First-principles data

## ICl (space group P21/c)
r2SCAN+rVV10 results
ΔE_f: -0.25 eV per atom
observed: formation enthalpy -35 kJ/mol (monoclinic)

## Bi3ReO8 (space group Ia-3)
DFT-HSE06 results
ΔE_f: -1.23 eV per atom

## MnZrGeN3 (space group P4/nmm)
DFT-r2SCAN results
ΔE_f: -0.56 eV per atom

## Ba3LaMo3O12 (space group P-1)
r2SCAN+U results
ΔE_f: -2.78 eV per atom

## Pd2Pt2Cu (space group Cmcm)
r2SCAN+rVV10 results
remark: doubtful: it includes the strain energy of another functional's geometry
ΔE_f: -0.07 eV per atom

## Ca5Pt2Sn (space group I4/mcm)
DFT-HSE06 results
ΔE_f: -0.82 eV per atom

## Ti2Co3Sn2 (space group P-4m2)
DFT-r2SCAN results
ΔE_f: -0.34 eV per atom

## CsPdBr3 (space group C2/m)
DFT (LDA) results
ΔE_f: -1.18 eV per atom

## ZnMoN2 (space group P3m1)
SevenNet-0 (machine-learned potential) results
ΔE_f: 0.06 eV per atom

## ordered Sn1.25Ge0.25Si1.5N4 (space group P1)
DFT-PBEsol results
remark: doubtful: two programs disagree under PBEsol
ΔE_f: -0.47 eV per atom

## Be2PH (space group Pm)
DFT-r2SCAN results
ΔE_f: -0.23 eV per atom

## potassium triborate (KB3O5) (space group P21/c)
DFT-PBEsol results
ΔE_f: -2.48 eV per atom
observed: K2B6O10 (phase not stated): formation enthalpy -1107.4 kcal/mol (polycrystal, 298 K, solution calorimetry)

## CaY2S3O (space group Cm)
DFT-r2SCAN results
ΔE_f: -2.72 eV per atom

## La2Co2PbGe3Si2 (space group Cm)
DFT (LDA) results
remark: doubtful: it includes the strain energy of another functional's geometry
ΔE_f: -0.51 eV per atom

## V4O5F7 (space group P1)
r2SCAN+U results
ΔE_f: -2.77 eV per atom

## MgSc2Sn (space group P4/mmm)
DFT-r2SCAN results
ΔE_f: -0.46 eV per atom

## Cs2AgBiCl6 double perovskite (space group Fm-3m)
DFT-PBEsol results
ΔE_f: -1.39 eV per atom

## CuTaO3 (space group R-3c)
r2SCAN+rVV10 results
remark: doubtful: it includes the strain energy of another functional's geometry
ΔE_f: -2.30 eV per atom

## SnxHf1−xO2 (x = 0.738) (space group P42/mnm), random solid solution
DFT-r2SCAN results
ΔE_f: -2.35 eV per atom

## Fe3CoAl4 (space group P4/mmm)
TM results
remark: doubtful: it includes the strain energy of another functional's geometry
ΔE_f: -0.38 eV per atom

## Mg8AuGa2 (space group Immm)
DFT-r2SCAN results
ΔE_f: -0.20 eV per atom

## SrMgRh (space group Pnma)
DFT-r2SCAN results
ΔE_f: -0.30 eV per atom

## FrRbLuInI6 (space group F-43m)
PET-MAD-S 1.6 (machine-learned potential) results
ΔE_f: -1.55 eV per atom

## KMnCmWO6 (space group P21)
r2SCAN+U results
ΔE_f: -2.62 eV per atom

## PtSiGe (space group P4/nmm), 1:1 superlattice
DFT-r2SCAN results
ΔE_f: -0.37 eV per atom

## In6NPAs4 (space group Pm)
DFT-PBEsol results
ΔE_f: -0.09 eV per atom

## MgSc5CuNi5 (space group Cm)
r2SCAN+rVV10 results
remark: doubtful: it includes the strain energy of another functional's geometry
ΔE_f: -0.39 eV per atom

## AgMo2O7 (space group P21)
r2SCAN+U results
ΔE_f: -1.52 eV per atom

## lanthanum chromate(V) (LaCrO4) (space group I41/a)
DFT-PBEsol results
ΔE_f: -2.65 eV per atom

## MnInSn (space group P4/mbm)
DFT-r2SCAN results
remark: doubtful: it includes the strain energy of another functional's geometry
ΔE_f: 0.04 eV per atom

## TiRuGe (space group P-62m)
DFT-PBEsol results
ΔE_f: -0.67 eV per atom

## CeNCl (space group P4/nmm)
DFT-r2SCAN results
ΔE_f: -2.15 eV per atom